Calculated properties

1. Cd₃SrO₄ [Cmmm]: harmonic phonons in HSE06 (as a correction to r2SCAN's) mean phonon frequency by HSE06 224 cm⁻¹, zero-point energy by HSE06 41.7 meV per atom, lowest phonon among the waves that double the cell (negative if imaginary) by HSE06 67 cm⁻¹, top of the phonon spectrum by HSE06 494 cm⁻¹, root-mean-square displacement of Sr along one axis at 0 K by HSE06 0.0372 Å, mean force constant of Sr by HSE06 161 N/m